Computed values

FeRh6Pt intermetallic in P4/mmm, no. 123 was studied in r²SCAN, where its net moment per formula unit equals 0.00 μB. Within HSE, NaLuO2 in R-3m is found to have a net moment per formula unit of 0.00 μB. Within r²SCAN, Cu5Si2 (copper silicide) in Cmcm, no. 63 is found to have a net moment per formula unit of 0.00 μB. D022 Ni3Cr was studied in revPBE (remark: not the ground state), where its net moment per formula unit equals 1.37 μB. Within r2SCAN+rVV10, Cs8PdI6 (cesium palladium iodide) in I4/mmm, no. 139 is found to have a net moment per formula unit of 0.00 μB. EuAu in Cmcm was studied in PBEsol+SOC, where its net moment per formula unit equals 7.01 μB. AlAsO3 in R-3, no. 148 was studied in r2SCAN+D4, where its net moment per formula unit equals 0.00 μB. CoTaTe2 (cobalt tantalum telluride) in P21/c, no. 14 was studied in r2SCAN+rVV10, where its net moment per formula unit equals 0.00 μB. LiZnAl3P4 (lithium zinc aluminum phosphide) in P-43m, no. 215 was studied in r2SCANh, where its net moment per formula unit equals 0.00 μB. Within r²SCAN, Sc2Zr intermetallic in R32, no. 155 is found to have a net moment per formula unit of 0.43 μB. Within r²SCAN, CsLi2Mn3Sn3 intermetallic in Cmmm, no. 65 is found to have a net moment per formula unit of 4.93 μB. TbAgTe2 (terbium silver telluride) in P-421m, no. 113 was studied in TASK (remark: not the ground state), where its net moment per formula unit equals 6.0 μB. Within r²SCAN, Pd2As in P-62m is found to have a net moment per formula unit of 0.00 μB. Within r²SCAN, Zr8O (zirconium oxide) in Fm-3m, no. 225 is found to have a net moment per formula unit of 0.00 μB. Within GGA-PBE, Fe6Co6PtNi intermetallic in P4mm, no. 99 (remark: another spin order may be lower) is found to have a net moment per formula unit of 28.07 μB. MnTe (manganese telluride) in P4/nmm, no. 129 was studied in rVV10 (remark: not the ground state), where its net moment per formula unit equals 1.54 μB.